Cu$_{2}$MnZrSe$_{4}$ (space group Fmm2, No. 42) was studied in PBEsol+DMFT, where its computed band gap equals 1.27 eV.